DFT results

Pd5Si2 (#15), at 4 GPa by DFT-PBEsol => V/N 14.0 Å^3/atom